Q: What does r2SCAN give for AgAl₂O₇B₂ in C2 (remark: has imaginary modes)?
A: The maximum imaginary frequency in the phonon spectrum (given as negative) is -125 cm-1, the highest phonon frequency ω_max is 1395 cm-1 and the highest zone-center longitudinal optical phonon frequency is 1370 cm-1.

Task: estimate the r²SCAN+rVV10 with HSE06 band edges result for the Na self-interstitial in sodium dysprosium chloride Na₃DyCl₆ in P2₁/c (remark: further charges may be stable; 4f levels left out).
Answer: transition level ε(0/+) measured from the VBM 5.49 eV and donor ionization energy (0/+) 1.27 eV

Q: What does r2SCAN give for the Y-Sc-Cu compound Y₃Sc₂Cu₃ in Immm?
A: The resistivity ρ at 300 K is 53.0 μΩ cm.

Q: What does r2SCAN give for the La-Ni-Au compound La₄Ni₃Au in Pmm2?
A: The elastic stiffness constant C11 is 81.6 GPa, the elastic stiffness constant C12 is 47.2 GPa, the elastic stiffness constant C13 is 54.9 GPa, the elastic stiffness constant C22 is 83.1 GPa, the elastic stiffness constant C23 is 56.2 GPa and the elastic stiffness constant C33 is 73.2 GPa.

Q: What does r²SCAN shifted to the HSE06 gap give for LiCd₂Se₂O₇H in P2₁/c?
A: The E_onset (direct absorption, α = 1/μm) is 5.16 eV, the calculated onset–gap separation (E_onset − E_gap) is 0.04 eV, the E_onset (direct absorption, α = 10/μm) is 5.61 eV, the α_dir(589 nm) is 0.00 per μm and the ideal solar cell efficiency η (thickness L = 0.5 μm, direct absorption) is 0.0 %.

Task: estimate the r²SCAN + SOC result for electrons in SrCa4Se5 in C2/m.
Answer: max. power factor/τ (T = 300 K) 11 ×10¹⁰ W/(m K² s), max. power factor/τ (T = 600 K) 30 ×10¹⁰ W/(m K² s) and max. power factor/τ (T = 900 K) 52 ×10¹⁰ W/(m K² s)

Q: What does r2SCAN give for the barium neodymium aluminum oxide Ba₂NdAlO₅ in P2₁?
A: The ΔHf is -3.25 eV/atom.

Q: What does HSE06 + SOC give for holes in SrAgAlF6 in P-31c (remark: The holes are so heavy that they may hop rather than move in bands, which the calculation assumes)?
A: The Seebeck coefficient at 600 K and a carrier concentration of 1e+18 cm⁻³ is 877 μV/K, the Seebeck coefficient at 600 K and a carrier concentration of 1e+19 cm⁻³ is 678 μV/K, the Seebeck coefficient at 600 K and a carrier concentration of 1e+20 cm⁻³ is 480 μV/K and the Seebeck coefficient at 600 K and a carrier concentration of 1e+21 cm⁻³ is 280 μV/K.

Q: What does PBEsol give for ZrLaNO₂ in Imma?
A: The structural energy difference relative to the Pmma form is -92.87 meV/atom.

Q: What does r2SCAN give for the tantalum nickel arsenide TaNiAs₂ in P3̄m1?
A: The mean imaginary part of the interband dielectric function from 800 to 2500 nm is 24.

Q: What does Boltzmann equation in PET-MAD, on a structure that the potential relaxed and DFT didn't give for PbMg2O4 in P4122 (temperature: 300)?
A: The average phonon thermal conductivity at 300 K from Boltzmann transport with an ML potential is 10.54 W/(m·K), the lattice thermal conductivity (LTC) along the highest-LTC direction, MLFF-based BTE, 300 K is 11.77 W/(m·K), the lowest directional lattice thermal conductivity at 300 K from the Boltzmann transport equation with a machine-learning interatomic potential is 9.93 W/(m·K), the max-to-min anisotropy ratio of the phonon thermal conductivity at 300 K from BTE calculations with a machine-learned force field is 1.19, the Tr(κL)/3 of the isotope-pure crystal at 300 K from the phonon Boltzmann equation with an ML interatomic potential is 10.61 W/(m·K) and the MLIP-predicted mean relative line width of the phonon modes at 300 K from the Peierls-Boltzmann equation is 1.12 %.

Task: estimate the r2SCAN result for ordered Y₃Mg₀.₅Zn₀.₅ in I4/mmm.
Answer: elastic stiffness constant C11 79.6 GPa, elastic stiffness constant C12 18.4 GPa, elastic stiffness constant C13 34.3 GPa, elastic stiffness constant C33 58.8 GPa, elastic stiffness constant C44 41.9 GPa and elastic stiffness constant C66 29.6 GPa

Q: What does PBEsol give for IrRhZnAl in F-43m?
A: The C44 is 127.4 GPa, the Drude plasma energy ħω_p averaged over directions is 6.492 eV, the directionally averaged resistivity–mean free path product is 10.90 10⁻¹⁶ Ω m², the Poisson's ratio (Hill) is 0.289, the polycrystalline P-wave velocity is 5.547 km s⁻¹ and the isotropic aggregate VS is 3.020 km s⁻¹.

Task: estimate the r²SCAN+D3(BJ) result for V2WS4Te2 in P3m1 (on the lattice of Ta2WS4Te2).
Answer: net magnetization 0.24 μ_B/atom

Task: estimate the r2SCAN result for Zr2Ni6Al in P-3m1.
Answer: size of the Ni NMR quadrupolar coupling CQ 8.59 MHz, highest pure quadrupole resonance frequency of nickel 4.91 MHz, EFG Vzz (Al) -1.86 ×10²¹ V/m², EFG asymmetry parameter η at the Al site 0.00, size of the Al NMR quadrupolar coupling CQ 6.59 MHz and highest pure quadrupole resonance frequency of aluminum 1.98 MHz

Task: estimate the r²SCAN+rVV10 result for 2L-Hg₃AsSe₄I (remark: this method failed a lab check: normal stiffness).
Answer: layer-breathing force constant per unit area (Kz) 43.9 GPa/nm

Q: What does r²SCAN+U give for the magnesium iron tin oxide MgFeSn₂O₆ in P1?
A: The K/G is 2.46, the compressional wave velocity is 6.47 km s⁻¹, the vt is 3.32 km s⁻¹, the average acoustic velocity is 3.72 km s⁻¹, the Debye temperature θD is 491 K and the minimum lattice thermal conductivity κ_min is 1.4 W/(m·K).

Task: estimate the PET-OMat-S (machine-learned potential) result for CaAu2Si2 in I4/mmm.
Answer: ΔHf -0.50 eV/atom

Q: What does HSE06 give for Al₄Sc₂C₃O₃ in P6̄m2?
A: The n-type Fermi surface complexity factor Nv*K* from HSE06 is 4.6, the minimum eigenvalue of the electron effective mass tensor at the HSE06 level is 0.44 mₑ, the me* (HSE06, heaviest direction) is 1.17 mₑ, the min[E_CB2(k) − E_CB1(k)] for k near the CBM (HSE06) is 0.12 eV, the assured electron complexity factor (HSE06) is 4.6 and the assured electron density-of-states effective mass (HSE06) is 1.54 mₑ.

Task: estimate the r²SCAN+rVV10 result for ScInS3 in Cmc21 (at 600 K).
Answer: median group velocity vg of the heat carriers in the direction of maximum thermal conductivity 1.9 km s⁻¹ and median lifetime of the phonons responsible for heat conduction along the easiest heat-flow direction 6.6 ps

Task: estimate the r2SCAN result for the Sc-Hf-Ti compound ScHfTi₄ in P6̄.
Answer: atomic volume 19.2 A^3/atom

Q: What does r²SCAN shifted to the HSE06 gap give for the cadmium beryllium selenide CdBeSe₂ in Cm?
A: The refractive index at 589 nm for light polarized almost perpendicular to the bc plane is 2.57, the refractive index at 589 nm for light polarized along b is 2.57 and the n(589 nm) at 3° from c is 2.66.

Task: estimate the r2SCAN result for lutetium carbodiimide in R32.
Answer: calculated slope of the minimum direct gap vs. ln(V/V0) 0.45 eV and bulk modulus 73.5 GPa

Task: estimate the r2SCAN result for CaLa2Pt9 in R-3m.
Answer: size of the La NMR quadrupolar coupling CQ 7.53 MHz

Q: What does r2SCAN give for the (110) surface plane of Nb-Pt compound Nb₂Pt₃ in Immm?
A: The electron work function is 4.86 eV.

Q: What does r²SCAN+rVV10 give for the potassium strontium chloride KSrCl₃ in R3̄?
A: The compression modulus is 20 GPa.

Task: estimate the r2SCAN result for the niobium palladium arsenide NbPd₅As in P4/mmm.
Answer: density of states at the Fermi level 0.64 per eV per atom

Task: estimate the r2SCAN result for the 119Sn Mössbauer spectrum of Mg-Rh-Sn compound Mg₃RhSn₂ in Immm.
Answer: Sn Mössbauer isomer shift with respect to CaSnO₃ or SnO₂ 1.93 mm/s, electric quadrupole splitting at the tin nucleus 0.40 mm/s, EFG Vzz (Sn) -4.37 ×10²¹ V/m² and EFG asymmetry parameter η at the Sn site 0.80

Task: estimate the r2SCAN result for the calcium yttrium iridium oxide CaYIrO₆ in P3̄1c.
Answer: modulus of elasticity in shear 46.0 GPa, Young's modulus E 119 GPa, Poisson ratio (ν) 0.29, mass density 5.62 g/cc, bulk modulus 79.5 GPa and universal anisotropy index A^U 1.0

Task: estimate the r²SCAN+rVV10 result for Sr₈As₅Br in I4̄.
Answer: mean atoms-in-molecules (AIM) charge on Sr 1.39 e, mean atoms-in-molecules (AIM) charge on As -2.03 e and mean atoms-in-molecules (AIM) charge on Br -0.92 e

Q: What does r2SCAN give for LaMgAg in P-6m2?
A: The mean Bader basin volume V_Bader of La is 27.1 Å^3, the mean Bader basin volume V_Bader of Mg is 14.2 Å^3 and the mean Bader basin volume V_Bader of Ag is 36.3 Å^3.

Task: estimate the PBEsol+DMFT result for the palladium zirconium fluoride PdZrF₆ in R3̄ (under 6 GPa pressure).
Answer: largest lasting magnetic moment of any d shell in the paramagnetic regime 1.836 μ_B and maximum equal-time d-shell moment 1.878 μ_B